DFT results

monoclinic TlGa(SeO₄)₂ (C2/m, #12); DFT-r2SCAN; principal EFG component Vzz at the Se site: -5.84 ×10²¹ V/m²; quadrupole asymmetry parameter for selenium: 0.32
tetragonal ScPS (P4/nmm, #129); DFT-r2SCAN; abs. cross section per particle volume (small sphere in water, 400–700 nm): 11 μm²/μm³; abs. cross section per particle volume (small sphere in water, 700–1350 nm): 8.7 μm²/μm³
monoclinic Sr₃ScP₃ (P2₁/c, #14); r2SCAN+SOC; r2SCAN gap with SOC: 1.90 eV
rhombohedral SrCa₃Pt₂Pd (R-3m, #166), R-3m ordering, 50% unlike pairs; DFT-r2SCAN; ΔEf: -0.80 eV per atom